Calculated properties

We ran r2SCAN on BaMgRu2Ge2 (space group P4mm) and found that its electric field gradient V_zz at Ba is -7.81 ×10²¹ V/m², its EFG asymmetry parameter η at the Ba site is 0.00, its size of the Ba NMR quadrupolar coupling C_Q is 44.6 MHz, its maximum barium nuclear quadrupole resonance (NQR) frequency is 22.3 MHz, its electric field gradient V_zz at Mg is 0.19 ×10²¹ V/m² and its EFG asymmetry parameter η at the Mg site is 0.00.

We ran r²SCAN+D3(BJ) on the point defect Te_Si (site 1 of 2) in SiO2 (silica) (space group P2_12_12_1) (substitution level 1/8) (remark: doubtful: it includes the strain energy of another functional's geometry) and found that its ΔE_sub is 7.23 eV.